{"compound": "LiAu3", "space_group": "P63/mmc", "method": "DFT-r2SCAN", "heat of formation [eV atom⁻¹]": -0.36}
{"compound": "hexagonal barium iodide", "space_group": "P-62m", "method": "DFT-PBE", "net magnetic moment μ [μB/atom]": 0.00}